## Sr2PrInTe5 (Cmc21)
r²SCAN+rVV10 results
unit cell volume: 1254 Å³
number of formula units Z: 4

## β-cuprous aluminate
DFT (r2SCAN) results
cell volume V: 175.7 Å³
number of atoms in the cell: 16

## Nd-Er-Pt compound Nd$_{5}$Er$_{9}$Pt$_{6}$ (Cm)
DFT (r2SCAN) results
unit-cell volume: 1078 Å³
number of atoms in the cell: 40

## AuBiTe3 (Cmc21)
DFT (r2SCAN) results
cell volume V (Z = 4): 694.1 Å³

## WSeTe (P$\bar{6}$m2)
rev-vdW-DF2 results
unit cell volume: 137.5 Å³
number of atoms in the cell: 6

## Sn$_{5}$GeSi$_{3}$C (Cm)
hybrid DFT (HSE06) results
cell volume (Z = 2): 495.0 Å³

## zirconium niobium nitride Zr$_{5}$NbN$_{6}$ (P$\bar{6}$m2)
SevenNet-l3i5 (machine-learned potential) results
cell volume (Z = 1): 144.5 Å³

## Sn$_{3}$Si$_{3}$CGe$_{5}$ (P3m1)
DFT-LDA results
cell volume (Z = 1): 265.0 Å³

## NaCl-type hafnium monocarbide
DFT (PBEsol) results
volume of the conventional unit cell: 97.79 Å³
number of formula units Z: 4
volume per atom: 12.22 Å³

## Pt5Cu4 (I4/mmm)
r²SCAN+rVV10+SOC results
volume of the conventional unit cell (Z = 2): 244.7 Å³

## potassium gallium indium oxide K$_{2}$GaInO$_{4}$ (P2/m)
HISS+SOC results
unit-cell volume: 104.3 Å³
number of formula units Z: 1
volume per atom: 13.04 Å³

## KNaTl2Cl8 (I-4)
DFT (PBEsol) results
volume of the conventional unit cell: 674.7 Å³
number of atoms in the cell: 24
volume per atom: 28.11 Å³

## gallium aluminum selenide GaAlSe$_{2}$ (R3m)
HSE06+D3 results
unit cell volume (hexagonal axes): 284.9 Å³
number of atoms in the cell: 12
volume per atom: 23.74 Å³

## CaCdAsI (P-6m2)
MACE-MPA-0 (machine-learned potential) results
unit cell volume: 138.1 Å³
number of atoms in the cell: 4
volume per atom: 34.53 Å³

## barium indium tantalate (Ba$_{2}$InTaO$_{6}$) (P4/mmm)
TPSS results
cell volume (Z = 1): 146.0 Å³
volume per atom: 14.60 Å³

## indium yttrium aluminum nitride In$_{2}$YAlN$_{4}$ (Ama2)
DFT (r2SCAN) results
conventional cell volume: 471.9 Å³
number of atoms in the cell: 32